Computed values

- Ti3MnNi2Ga3 (P-62m): r²SCAN mean-field critical temperature 43 K, magnon bandwidth 160 meV
- Im3̄m Ta(110)/I4/mmm Sr₂TiO₄(001) junction: r2SCAN+rVV10 minimum distance across the interface d_min 2.00 Å, dipole potential step across the interface 3.71 eV